DFT results

| Crystal | Space group | Theory | Remark | Result |
|---|---|---|---|---|
| tetragonal LaVO4 | I41/amd | r²SCAN | - | electric field gradient (EFG) V_zz at lanthanum nuclei 0.095 ×10²¹ V/m²; quadrupole asymmetry parameter for lanthanum 0.00; magnitude of C_Q(La) 0.474 MHz; highest ν_NQR(La) 0.102 MHz; electric field gradient (EFG) V_zz at vanadium nuclei -4.59 ×10²¹ V/m²; quadrupole asymmetry parameter for vanadium 0.00 |
| orthorhombic K₂PdSe₂ | #36 | GGA-PBEsol | without LO-TO splitting | ω_max(Γ) 238 cm-1 |
| monoclinic Pt₁₅TcS₁₆ | #12 | r2SCANh | - | maximum atomic magnetic moment μ_max 2.06 μB; saturation magnetization 0.06 T |
| hexagonal KSnAs | #186 | rSCAN | - | m_e* 0.11 m₀ |